Calculated properties

Task: estimate the r2SCAN+D3(BJ) result for HNiS$_2$ (space group Pmn2$_1$, #31) (on the lattice of HRhS2).
Answer: optical reflectivity at a wavelength of 589 nm 37.78 %, real part of the complex refractive index at 589 nm 2.550, extinction coefficient k at 589 nm 1.947, real part of the complex refractive index at 193 nm 1.664 and extinction coefficient k at 193 nm 0.753

Q: What does r2SCAN+U give for Ba2CuMgSb2F14 (space group P-1)?
A: The magnetic moment per atom is 0.05 μB/atom.

Task: estimate the r2SCAN+U result for WCs$_2$OF$_5$ (space group I4mm, #107).
Answer: O-site V$_{zz}$ -5.43 ×10²¹ V/m², asymmetry parameter of the electric field gradient at O 0.00, O quadrupolar coupling constant C$_Q$ (absolute value) 3.36 MHz and highest ν$_{NQR}$(O) 1.01 MHz

Q: What does r²SCAN give for Ta$_2$Sn$_2$Pb$_4$O$_{13}$ (space group Imm2, #44)?
A: The a-axis hole mass m$_h$,a is 0.75 m₀, the hole mass along the b-axis is 5.8 m₀ and the hole effective mass along the c axis is 16 m₀.